DFT results

DFT (r2SCAN) predicts that orthorhombic CaLaPtSi3 [Fmmm] has an unscreened Drude plasma energy of 1.92 eV, a smallest eigenvalue of the unscreened plasma frequency tensor of 1.56 eV, a position of the lowest plasmon resonance of 13.99 eV, a solar absorptivity of the opaque material of 53 %, a daylight transmittance of a 10 nm film of 23 % and a width of the hyperbolic frequency range of 0.00 eV.
r2SCAN+rVV10 predicts that P4mm BaTiO3(110) on F-43m CdTe(110) has a work of separation of 0.40 J m⁻² and a shortest nearest-neighbor distance across the interface of 2.20 angstrom.
r2SCAN+rVV10 predicts that rhombohedral Pb2GeI6 [R-3m] has an average volume per atom of 40 Å3/atom.
HISS predicts that CuGaW2O6 [R3] (+1.6% biaxial strain in the (0001) plane, other dimensions held) has a calculated band gap Eg of 0.0 eV.